crystal	symmetry	method	remark	formation energy referenced to the R3m phases of Sr2InRh3O8 and Ba2InRh3O8 [meV atom⁻¹]
BaInO8Rh3Sr	#160	DFT (LDA)	doubtful: it includes the strain energy of another functional's geometry	11.13